Simulation summary

formula  symmetry  theory  result  experiment
NpZr2F11  Ibam  r²SCAN+U  E above hull 20 meV per atom; calculated density 4.78 g/cc  -
Sr$_{2}$CoH$_{5}$  I4mm  r²SCAN  E above hull 38 meV per atom; cohesive energy E$_{c}$ 3.03 eV per atom; calculated density 3.88 g/cc  -
Na$_{2}$SnS$_{3}$·7H$_{2}$O  P$\bar{1}$  r²SCAN+rVV10  E above hull 6 meV per atom; cohesive energy E$_{c}$ 3.56 eV per atom; calculated density 2.01 g/cc; SOC-corrected formation energy -1.058 eV per atom  density 1.97 g/cm³ (triclinic, directly measured)
YZn$_{3}$Sb$_{3}$  P6$_{3}$/mmc  r²SCAN+rVV10  E above hull 45 meV per atom; cohesive energy E$_{c}$ 2.93 eV per atom; calculated density 5.97 g/cc; SOC-corrected formation energy -0.389 eV per atom  -
CaThP2  R-3m  r²SCAN+rVV10  E above hull 0.0 meV per atom; cohesive energy E$_{c}$ 5.54 eV per atom; calculated density 5.45 g/cc; SOC-corrected formation energy -1.627 eV per atom  -
CaHCl$_{3}$  P2$_{1}$/c  r²SCAN+rVV10  E above hull 37 meV per atom; cohesive energy E$_{c}$ 3.60 eV per atom; calculated density 2.33 g/cc  -
Fe$_{2}$B$_{2}$O$_{5}$  P1  r²SCAN+U  E above hull 65 meV per atom; calculated density 3.75 g/cc  -
ZnPdBr$_{6}$  C2/m  r²SCAN+rVV10  E above hull 64 meV per atom; cohesive energy E$_{c}$ 2.37 eV per atom; calculated density 4.38 g/cc  -